DFT results

Calculations on V3Ni12Rh8B6 in Fm-3m with r2SCAN yield a total spin moment of 0.00 μB per formula unit.
With r2SCAN, we obtain for ullmannite-type PdSbSe a total magnetic moment of 0.00 μB/formula unit.
Calculations on AlInSe₃ in R3m with r2SCAN yield a net magnetic moment of 0.00 μB/formula unit.
With r2SCAN, we obtain for AsBe₂P₃Sn₂ in C2 a net magnetic moment of 0.00 μB/formula unit.